First-principles data

Formula & Space group & Functional & Formation energy [eV per atom] & experiment \\
\hline
tetragonal La2NiGa7 & I4_1md, no. 109 & DFT-r2SCAN & -0.7 & - \\
Sr2MnPt4Sn3 & P-4m2 & DFT-r2SCAN & -0.8 & - \\
alpha-GeSe & Pnma, no. 62 & PET-OMat (a learned potential that was trained on PBE), at its own relaxed structure and not DFT's & -0.2 & formation enthalpy = -50.3 kJ/mol (298.15 K, fluorine combustion calorimetry) \\
monoclinic TaNiAu & C2/m, no. 12 & DFT-r2SCAN & -0.2 & - \\